Calculated properties

## orthorhombic Ca<sub>2</sub>La<sub>3</sub>Ge<sub>5</sub> in Pnma
r2SCAN results
density: 5.48 g/cm³
energy above competing phases: 49 meV/atom
cohesive energy: 4.38 eV/atom
states at Fermi level: 0.48 per eV per atom